{"compound": "Bi4V2O11", "space_group": "P-1", "method": "r2SCAN", "volume per atom [Å3/atom]": 14.7}
{"compound": "AlCd2CuS2Se2", "space_group": "No. 8", "method": "r2SCAN+rVV10", "volume per atom [Å3/atom]": 24.3}
{"compound": "Cr2Rb5S6", "space_group": "No. 15", "method": "r2SCAN+rVV10", "volume per atom [Å3/atom]": 32.2}
{"compound": "Dy2MgO6Ti", "space_group": "No. 14", "method": "PBEsol", "volume per atom [Å3/atom]": 11.1}